{"formula": "monoclinic cobalt metaborate (CoB2O4)", "sg": "C2/c", "xc": "r2SCAN", "magnetic moment per formula unit [μB]": 0.00}
{"formula": "tetragonal dicobalt boride (Co2B)", "sg": "I4/mcm", "xc": "PBEsol", "magnetic moment per formula unit [μB]": 1.83}
{"formula": "Bi2Sn2Te5", "sg": "P-3m1", "xc": "rev-vdW-DF2", "magnetic moment per formula unit [μB]": 0.00}
{"formula": "rhombohedral Pu(NO2)3", "sg": "R3m", "xc": "r2SCAN", "magnetic moment per formula unit [μB]": 0.00}
{"formula": "Na2GeOS2", "sg": "Cmc21", "xc": "r2SCAN", "magnetic moment per formula unit [μB]": 0.00}
{"formula": "monoclinic MnCo2Ni8", "sg": "C2/m", "xc": "r2SCAN", "magnetic moment per formula unit [μB]": 12.81}
{"formula": "hexagonal LaYRu6Sn4", "sg": "P6/mmm", "xc": "vdW-DF2", "remark": "doubtful; another spin order may be lower", "magnetic moment per formula unit [μB]": 2.53}
{"formula": "CaLa2CrO6", "sg": "R-3", "xc": "r²SCAN+rVV10", "remark": "another spin order may be lower", "magnetic moment per formula unit [μB]": 2.0}
{"formula": "orthorhombic Mg2ZnCo2O5", "sg": "Imm2", "xc": "PBEsol+U", "remark": "another spin order may be lower", "magnetic moment per formula unit [μB]": 6.0}
{"formula": "tetragonal Pt7Co", "sg": "I4/mmm", "xc": "rMS-RPBEl", "remark": "not the ground state", "magnetic moment per formula unit [μB]": 0.00}
{"formula": "trigonal Cs2MnCuI6", "sg": "P-3m1", "xc": "PBEsol", "remark": "another spin order may be lower", "magnetic moment per formula unit [μB]": 4.02}
{"formula": "BaCrF6", "sg": "R-3m", "xc": "PBE", "magnetic moment per formula unit [μB]": 2.0}